Computed values

Compound & Space group & Functional & Ca 3d PDOS at E$_F$ (states/eV/Ca atom) & Ag 4d PDOS at E$_F$ (states/eV/Ag atom) & Zn 3d PDOS at E$_F$ (states/eV/Zn atom) \\
\hline
Ca2AgZn & Amm2 & r2SCAN & 0.59 & 0.027 & 0.005 \\